Computed values

DFT-r2SCAN gives TlTaS3 (space group Pna21) a magnetic moment per formula unit of 0.00 μB.

DFT-r2SCAN gives Ir1 S4 V2 (space group C2/m) a total spin moment of 0.00 μB/formula unit.